Simulation summary

Task: estimate the r2SCAN meta-GGA result for Eu2(C2O4)(HPO3)2·4H2O (P-1).
Answer: effective mass of holes in a direction inclined at 8° to [011] 5.3 mₑ, effective mass of holes in a direction inclined at 22° to [101] 7.2 mₑ and effective mass of holes in a direction inclined at 8° to [11−1] 17 mₑ